We ran r2SCAN meta-GGA on ordered In₀.₇₅Ga₀.₂₅N in Cm, no. 8 and found that its K/G is 2.30, its longitudinal wave speed cL is 5.92 km s⁻¹, its transverse wave speed cT is 3.11 km s⁻¹, its average sound speed v_avg is 3.48 km s⁻¹, its Debye temperature is 425 K and its amorphous limit of the lattice thermal conductivity is 1.1 W/(m K).

We ran r2SCAN+rVV10 on C₄H₆ClLiO₆ in P-1, no. 2 and found that its K/G is 2.34, its longitudinal wave speed cL is 3.70 km s⁻¹, its transverse wave speed cT is 1.93 km s⁻¹, its average sound speed v_avg is 2.16 km s⁻¹, its Debye temperature is 300 K and its amorphous limit of the lattice thermal conductivity is 0.92 W/(m K).

We ran r2SCAN+rVV10 on Na₂SO₄·8H₂O in P-1, no. 2 and found that its K/G is 2.39, its longitudinal wave speed cL is 5.12 km s⁻¹, its transverse wave speed cT is 2.66 km s⁻¹, its average sound speed v_avg is 2.97 km s⁻¹, its Debye temperature is 437 K and its amorphous limit of the lattice thermal conductivity is 1.4 W/(m K).

We ran r2SCAN+rVV10 on C₂₆H₃₁NO₃ in P1, no. 1 and found that its K/G is 2.45, its longitudinal wave speed cL is 3.92 km s⁻¹, its transverse wave speed cT is 2.01 km s⁻¹, its average sound speed v_avg is 2.25 km s⁻¹, its Debye temperature is 329 K and its amorphous limit of the lattice thermal conductivity is 1.1 W/(m K).